Computed values

Crystal	Space group	System	Theory	Remark	Result
cubic K2B12H12	Fm-3, cubic	electrons	HSE06+SOC	-	thermopower S with 1e+18 carriers/cm³ at 300 K -424 μV K⁻¹; thermopower S with 1e+19 carriers/cm³ at 300 K -232 μV K⁻¹; thermopower S with 1e+20 carriers/cm³ at 300 K -79 μV K⁻¹
triclinic CaNbO4	P-1, triclinic	holes	HSE06+SOC	The holes are so heavy that they may hop rather than move in bands, which the calculation assumes	thermopower S with 1e+18 carriers/cm³ at 300 K 768 μV K⁻¹; thermopower S with 1e+19 carriers/cm³ at 300 K 570 μV K⁻¹; thermopower S with 1e+20 carriers/cm³ at 300 K 371 μV K⁻¹; thermopower S with 1e+21 carriers/cm³ at 300 K 171 μV K⁻¹
orthorhombic SnICl	Pnma, orthorhombic	holes	HSE06+SOC	-	thermopower S with 1e+18 carriers/cm³ at 300 K 665 μV K⁻¹; thermopower S with 1e+19 carriers/cm³ at 300 K 467 μV K⁻¹; thermopower S with 1e+20 carriers/cm³ at 300 K 271 μV K⁻¹; thermopower S with 1e+21 carriers/cm³ at 300 K 97 μV K⁻¹
monoclinic AgCuTiTe3	C2/m, monoclinic	holes	r²SCAN+SOC	The undoped crystal's own electrons and holes change the coefficient by 10 μV/K or more up to 10¹⁹ per cm³ at 300 K, up to 10²⁰ at 600 K and up to 10²⁰ at 900 K, and the second set's often at heavier doping and lower temperature too. Those values hang on the gap, and on giving electrons and holes the same relaxation time. r2SCAN usually makes a gap too narrow. HSE06 gives these bands a gap of 0.46 eV	thermopower S with 1e+18 carriers/cm³ at 300 K 101 μV K⁻¹; thermopower S with 1e+19 carriers/cm³ at 300 K 210 μV K⁻¹; thermopower S with 1e+20 carriers/cm³ at 300 K 149 μV K⁻¹; thermopower S with 1e+21 carriers/cm³ at 300 K 39 μV K⁻¹
cubic Zn4B6O12S	I-43m, cubic	electrons	HSE06+SOC	-	thermopower S with 1e+18 carriers/cm³ at 300 K -407 μV K⁻¹; thermopower S with 1e+19 carriers/cm³ at 300 K -216 μV K⁻¹; thermopower S with 1e+20 carriers/cm³ at 300 K -71 μV K⁻¹
tetragonal RbZn4P3	P4/mmm, tetragonal	holes	HSE06+SOC	-	thermopower S with 1e+18 carriers/cm³ at 300 K 582 μV K⁻¹; thermopower S with 1e+19 carriers/cm³ at 300 K 385 μV K⁻¹; thermopower S with 1e+20 carriers/cm³ at 300 K 197 μV K⁻¹; thermopower S with 1e+21 carriers/cm³ at 300 K 54 μV K⁻¹
glaserite-type K3ScV2O8	-	holes	HSE06+SOC	-	thermopower S with 1e+18 carriers/cm³ at 300 K 754 μV K⁻¹; thermopower S with 1e+19 carriers/cm³ at 300 K 556 μV K⁻¹; thermopower S with 1e+20 carriers/cm³ at 300 K 358 μV K⁻¹; thermopower S with 1e+21 carriers/cm³ at 300 K 168 μV K⁻¹
monoclinic Pb3ZrTi2O9	Cm, monoclinic	electrons	HSE06+SOC	-	thermopower S with 1e+18 carriers/cm³ at 300 K -554 μV K⁻¹; thermopower S with 1e+19 carriers/cm³ at 300 K -366 μV K⁻¹; thermopower S with 1e+20 carriers/cm³ at 300 K -210 μV K⁻¹; thermopower S with 1e+21 carriers/cm³ at 300 K -63 μV K⁻¹
3R-CuAlO2	-	electrons	HSE06+SOC	-	thermopower S with 1e+18 carriers/cm³ at 300 K -465 μV K⁻¹; thermopower S with 1e+19 carriers/cm³ at 300 K -270 μV K⁻¹; thermopower S with 1e+20 carriers/cm³ at 300 K -106 μV K⁻¹; thermopower S with 1e+21 carriers/cm³ at 300 K -62 μV K⁻¹
monoclinic CuScSeS	C2/m, monoclinic	electrons	HSE06+SOC	-	thermopower S with 1e+18 carriers/cm³ at 300 K -605 μV K⁻¹; thermopower S with 1e+19 carriers/cm³ at 300 K -406 μV K⁻¹; thermopower S with 1e+20 carriers/cm³ at 300 K -210 μV K⁻¹; thermopower S with 1e+21 carriers/cm³ at 300 K -56 μV K⁻¹
tetragonal Ag3AsSe4	I-42m, tetragonal	holes	r²SCAN+SOC	The undoped crystal's own electrons and holes change the coefficient by 10 μV/K or more up to 10¹⁹ per cm³ at 300 K, up to 10²⁰ at 600 K and up to 10²⁰ at 900 K, and the second set's often at heavier doping and lower temperature too. Those values, of which some even have their sign reversed, hang on the gap, and on giving electrons and holes the same relaxation time. r2SCAN usually makes a gap too narrow. HSE06 gives these bands a gap of 0.56 eV	thermopower S with 1e+18 carriers/cm³ at 300 K -33 μV K⁻¹; thermopower S with 1e+19 carriers/cm³ at 300 K 214 μV K⁻¹; thermopower S with 1e+20 carriers/cm³ at 300 K 194 μV K⁻¹; thermopower S with 1e+21 carriers/cm³ at 300 K 93 μV K⁻¹
orthorhombic TlAgSe	Pnma, orthorhombic	holes	HSE06+SOC	-	thermopower S with 1e+18 carriers/cm³ at 300 K 558 μV K⁻¹; thermopower S with 1e+19 carriers/cm³ at 300 K 361 μV K⁻¹; thermopower S with 1e+20 carriers/cm³ at 300 K 175 μV K⁻¹; thermopower S with 1e+21 carriers/cm³ at 300 K 52 μV K⁻¹
hexagonal Ba3SrTa2O9	P63/mmc, hexagonal	electrons	HSE06+SOC	-	thermopower S with 1e+18 carriers/cm³ at 300 K -564 μV K⁻¹; thermopower S with 1e+19 carriers/cm³ at 300 K -370 μV K⁻¹; thermopower S with 1e+20 carriers/cm³ at 300 K -210 μV K⁻¹; thermopower S with 1e+21 carriers/cm³ at 300 K -98 μV K⁻¹
tetragonal Ba2AgScO4	P4/mmm, tetragonal	holes	r²SCAN+SOC	-	thermopower S with 1e+18 carriers/cm³ at 300 K 533 μV K⁻¹; thermopower S with 1e+19 carriers/cm³ at 300 K 339 μV K⁻¹; thermopower S with 1e+20 carriers/cm³ at 300 K 180 μV K⁻¹; thermopower S with 1e+21 carriers/cm³ at 300 K 114 μV K⁻¹
rhombohedral K2SrCr2O8	R-3m, rhombohedral	holes	HSE06+SOC	-	thermopower S with 1e+18 carriers/cm³ at 300 K 663 μV K⁻¹; thermopower S with 1e+19 carriers/cm³ at 300 K 465 μV K⁻¹; thermopower S with 1e+20 carriers/cm³ at 300 K 269 μV K⁻¹; thermopower S with 1e+21 carriers/cm³ at 300 K 102 μV K⁻¹
orthorhombic YAsTe	Pnma, orthorhombic	electrons	r²SCAN+SOC	The undoped crystal's own electrons and holes change the coefficient by 10 μV/K or more up to 10²⁰ per cm³ at 300 K, up to 10²⁰ at 600 K and up to 10²⁰ at 900 K, and the second set's often at heavier doping and lower temperature too. Those values hang on the overlap, and on giving electrons and holes the same relaxation time. r2SCAN can close a real gap. HSE06 gives these bands no gap	thermopower S with 1e+18 carriers/cm³ at 300 K -5 μV K⁻¹; thermopower S with 1e+19 carriers/cm³ at 300 K -5 μV K⁻¹; thermopower S with 1e+21 carriers/cm³ at 300 K -21 μV K⁻¹
rhombohedral Sc2Te3	R-3, rhombohedral	holes	HSE06+SOC	-	thermopower S with 1e+18 carriers/cm³ at 300 K 342 μV K⁻¹; thermopower S with 1e+19 carriers/cm³ at 300 K 170 μV K⁻¹; thermopower S with 1e+20 carriers/cm³ at 300 K 55 μV K⁻¹
tetragonal Ta3Ru5B2	P4/mbm, tetragonal	electrons	r²SCAN+SOC	The undoped crystal's own electrons and holes change the coefficient by 10 μV/K or more up to 10²¹ per cm³ at 300 K, up to 10²¹ at 600 K and up to 10²¹ at 900 K, and the second set's often at heavier doping and lower temperature too. Those values hang on the overlap, and on giving electrons and holes the same relaxation time. r2SCAN can close a real gap. HSE06 gives these bands no gap	thermopower S with 1e+18 carriers/cm³ at 300 K -3 μV K⁻¹; thermopower S with 1e+19 carriers/cm³ at 300 K -3 μV K⁻¹; thermopower S with 1e+20 carriers/cm³ at 300 K -3 μV K⁻¹; thermopower S with 1e+21 carriers/cm³ at 300 K -2 μV K⁻¹
tetragonal SrCa2PN	P4/mmm, tetragonal	electrons	HSE06+SOC	-	thermopower S with 1e+18 carriers/cm³ at 300 K -358 μV K⁻¹; thermopower S with 1e+19 carriers/cm³ at 300 K -173 μV K⁻¹; thermopower S with 1e+20 carriers/cm³ at 300 K -53 μV K⁻¹
monoclinic AgInF4	P21/c, monoclinic	electrons	HSE06+SOC	-	thermopower S with 1e+18 carriers/cm³ at 300 K -398 μV K⁻¹; thermopower S with 1e+19 carriers/cm³ at 300 K -208 μV K⁻¹; thermopower S with 1e+20 carriers/cm³ at 300 K -65 μV K⁻¹
CaCuScSeS2	Cmcm	electrons	HSE06+SOC	-	thermopower S with 1e+18 carriers/cm³ at 300 K -486 μV K⁻¹; thermopower S with 1e+19 carriers/cm³ at 300 K -291 μV K⁻¹; thermopower S with 1e+20 carriers/cm³ at 300 K -120 μV K⁻¹; thermopower S with 1e+21 carriers/cm³ at 300 K -36 μV K⁻¹
triclinic Cu2WO4	P-1, triclinic	electrons	HSE06+SOC	The electrons are so heavy that they may hop rather than move in bands, which the calculation assumes	thermopower S with 1e+18 carriers/cm³ at 300 K -702 μV K⁻¹; thermopower S with 1e+19 carriers/cm³ at 300 K -504 μV K⁻¹; thermopower S with 1e+20 carriers/cm³ at 300 K -307 μV K⁻¹; thermopower S with 1e+21 carriers/cm³ at 300 K -117 μV K⁻¹
BaCa(CO3)2	P321	holes	r²SCAN+SOC	-	thermopower S with 1e+18 carriers/cm³ at 300 K 696 μV K⁻¹; thermopower S with 1e+19 carriers/cm³ at 300 K 498 μV K⁻¹; thermopower S with 1e+20 carriers/cm³ at 300 K 302 μV K⁻¹; thermopower S with 1e+21 carriers/cm³ at 300 K 123 μV K⁻¹
MgCdSi2As4	I-4	electrons	HSE06+SOC	-	thermopower S with 1e+18 carriers/cm³ at 300 K -373 μV K⁻¹; thermopower S with 1e+19 carriers/cm³ at 300 K -187 μV K⁻¹; thermopower S with 1e+20 carriers/cm³ at 300 K -75 μV K⁻¹; thermopower S with 1e+21 carriers/cm³ at 300 K -38 μV K⁻¹